DFT results

## WB2 in R-3m
DFT (r2SCAN) results
resistivity times mean free path along worst axis: 9.55 ×10⁻¹⁶ Ω m²

## Pb₃SnC₂Ge₂ in Pmm2, -1.6% equibiaxial strain in (001)
DFT (r2SCAN) results
lattice constant a: 3.831 Å
lattice constant b: 4.073 Å
lattice constant c: 12.22 Å
density: 7.920 g/cm³
mean distance to the nearest neighbour: 2.407 Å
shortest distance from Sn to its first shell of neighbours: 2.257 Å